Computed values

[HSE06 hybrid DFT] Ba4N2FBr [R-3m]: lowest zone-center optical phonon frequency (negative if imaginary) = 25.07 cm^-1
[r2SCAN+rVV10] C6H8Cl2F3N3 [Cmcm]: ΔE_hull = 192 meV per atom, atomization energy per atom = 4.39 eV per atom, crystal density = 1.83 g/cm³
[HSE06 hybrid DFT] sphalerite-type cadmium telluride, complex formed by a cadmium vacancy and tellurium-site bromine (V_Cd–Br_Te): binding energy of the complex (E_F at the VBM, > 0 is attractive) = 0.54 eV, binding energy of the complex (E_F at midgap, > 0 is attractive) = 1.00 eV, binding energy of the complex (E_F at the CBM, > 0 is attractive) = 1.00 eV, binding energy of the complex (neutral defects, > 0 is attractive) = 1.61 eV
[r2SCAN meta-GGA] YPdAg [I4mm]: density of states at the Fermi energy = 0.51 per eV per atom
[r2SCAN+rVV10] TlSe-type thallium indium diselenide, neutral indium vacancy (V_In): ΔM_tot per vacancy = 0.00 μ_B
[r2SCAN+rVV10] Ge5Nb12SiTe24(100) slab [P-1]: surface ionization potential = 4.6 eV
[r2SCAN meta-GGA] Sr2TmNbO6 [Imm2] (remark: has imaginary modes): minimum phonon frequency (negative if imaginary) = -169 cm^-1, maximum phonon frequency = 859 cm^-1
[r2SCAN meta-GGA] Sc2Hf2Ag [I4/mmm]: B_0 = 83 GPa
[r2SCAN meta-GGA] Y2Mg2Pd3 [C2/m]: density of states at the Fermi energy = 0.59 per eV per atom
[r2SCAN meta-GGA] ScPd6Cu5 [Cmmm]: ε_2 at 0.5 eV excluding the intraband (Drude) term = 27, ε_2 at 0.75 eV excluding the intraband (Drude) term = 38, ε_2 at 1 eV excluding the intraband (Drude) term = 33, ε_2 at 1.25 eV excluding the intraband (Drude) term = 36, ε_2 at 1.5 eV excluding the intraband (Drude) term = 33, ε_2 at 2 eV excluding the intraband (Drude) term = 22
[r2SCAN+rVV10] RbBiH2F8 [P-1]: EFG tensor eigenvalue V_zz for Rb = 5.09 ×10²¹ V/m², η_Q(Rb) = 0.96, Rb quadrupolar coupling constant C_Q (absolute value) = 16.4 MHz, highest nuclear quadrupole resonance frequency of rubidium = 9.39 MHz, EFG tensor eigenvalue V_zz for Bi = 20.3 ×10²¹ V/m², η_Q(Bi) = 0.37
[r2SCAN meta-GGA] Rb3YF6 [I4/mmm]: hole eff. mass (ab plane) = 1.3 mₑ
[r2SCAN+rVV10] Mn2TiSe3 [Pm]: modulus of elasticity in shear = 21.6 GPa, Young's modulus E = 55.5 GPa, transverse contraction ratio = 0.28, crystal density = 5.38 g/cm³, bulk modulus of elasticity = 41.2 GPa, universal anisotropy = 1.2
[r2SCAN meta-GGA] ZrNiP [P-6m2]: plasma frequency ω_p = 4.41 eV, RMS Fermi velocity = 4.29 ×10⁵ m/s, product of electrical resistivity ρ and carrier mean free path λ = 11.5 ×10⁻¹⁶ Ω m², lowest Drude plasma frequency = 4.40 eV, highest plasma frequency ω_p in any direction = 4.44 eV, figure of merit ρλ along the optimal transport axis = 10.5 ×10⁻¹⁶ Ω m²
[r2SCAN meta-GGA] Zr2Ni7 [C2/m]: electron–phonon mass-enhancement parameter λ = 0.22, relative contribution of the three lowest phonon branches to λ = 16 %, superconducting transition temperature = 0.00 K, T_c (anisotropic) = 0.00 K, electronic specific heat coefficient γ including electron-phonon enhancement = 18 mJ/(K² mol of formula units), DOS at E_F summed over both spin channels = 0.71 per eV per atom
[r2SCAN meta-GGA] MgHf3Ni8 [R3m]: volume per atom = 13 Å3/atom